[HSE] ordered Cs0.5Rb0.5ZnAs (P-3m1, trigonal): theoretical minimum direct energy gap = 1.067 eV, mh* (harmonic average over directions) = 0.160 mₑ
[r2SCANh] CdCo7B16O32 (C2, monoclinic): theoretical bandgap = 3.19 eV
[r2SCAN+SOC] Y6BiSe5 (C2/m), neutral B interstitial, 36-atom cell, from the pure elements (remark: doubtful: it includes the strain energy of another functional's geometry): energy of formation = 2.69 eV
[r2SCAN+rVV10 with HSE06 band edges] AgC6F5 (Cmcm, orthorhombic), Cl-on-F substitution, 8g (0.24, 0.4, 0.25), in the defect's most favourable growth limit (remark: further charges may be stable): ΔEf(q = 0) with the Fermi energy at the VBM = 0.44 eV, ΔEf(q = -2) with the Fermi energy at the VBM = 8.27 eV
[r2SCAN with HSE06 band edges] ordered Cd0.25Zn0.75O (Pmn21, orthorhombic), N-on-O substitution, at (0, 0.16, 0.58), Wyckoff 2a: ZPL for capture of a valence-band hole (initial charge state -1) = 1.45 eV, E_rel (h⁺ capture at q = -1) = 0.39 eV, avg. phonon energy (h⁺ capture at q = -1) = 41 meV, HR factor S, lower limit (h⁺ capture, charge state -1) = 9.4, ΔEb (classical, nonradiative hole capture, q = -1) = 0.73 eV, peak emission energy Eem for hole capture at charge -1 (if radiative) = 1.06 eV
[HSE] PtAg3HgCu3 (Pmmm, orthorhombic) (remark: doubtful: it includes the strain energy of another functional's geometry): formation energy = 0.02 eV per atom
[r²SCAN] V3Cr3B8 (Pmm2): modulus of rigidity = 241 GPa, elastic modulus (E) = 560 GPa, Poisson ratio (ν) = 0.16, ρ_calc = 5.73 g cm⁻³, bulk modulus (K) = 272 GPa, elastic anisotropy (universal index) = 0.12
[r²SCAN] YZrIr4 (F-43m): Fermi-level DOS projected onto Y 4d orbitals (per eV per Y atom) = 0.44, Fermi-level DOS projected onto Zr 4d orbitals (per eV per Zr atom) = 0.66, Fermi-level DOS projected onto Ir 5d orbitals (per eV per Ir atom) = 0.54
[r²SCAN] Ba2RhGa2 (C2/m, monoclinic): Fermi-level DOS projected onto Ba 5d orbitals (per eV per Ba atom) = 0.52, Fermi-level DOS projected onto Rh 4d orbitals (per eV per Rh atom) = 0.47, Fermi-level DOS projected onto Ga 4s orbitals (per eV per Ga atom) = 0.038, Fermi-level DOS projected onto Ga 4p orbitals (per eV per Ga atom) = 0.64
[r²SCAN] Sc4P3S (Cmmm, orthorhombic): softest optical mode frequency at q = 0 (negative if unstable) = 151.0 cm-1
[r2SCAN+rVV10] KZn2Bi2 (I4/mmm, tetragonal): Drude plasma frequency for E ∥ a = 5.41 eV, intraband plasma frequency for b-axis polarisation = 5.41 eV, c-axis plasma energy ħω_p = 0.81 eV, maximum plasma frequency over all directions = 5.41 eV
[r²SCAN] ScMgZnAl (F-43m, cubic): imaginary dielectric function ε2 (interband only) at 3 eV = 22, imaginary dielectric function ε2 (interband only) at 5 eV = 6.5
[r2SCAN+rVV10 shifted to the HSE06 gap] C19H12INO (P21, monoclinic): optical absorption edge at 1 μm⁻¹ (direct transitions only) = 3.38 eV, theoretical optical absorption onset relative to Eg = 0.00 eV, optical absorption edge at 10 μm⁻¹ (direct transitions only) = 3.42 eV, α_direct at λ = 589 nm = 0.00 per μm, theoretical maximum power conversion efficiency of a 0.5 μm thick solar cell from direct absorption = 1.8 %
[PET-OMAD-S (machine-learned potential)] HfIrAg2 (P4/mmm, tetragonal): softest optical mode frequency at q = 0 (negative if unstable) = 100.3 cm-1
[r2SCAN+rVV10] C16H11ClOSe (P-1, triclinic): B0 = 12 GPa
[r²SCAN] (10-17) NaBiSe2 surface (R-3m, rhombohedral): surface energy γ = 0.34 J m⁻²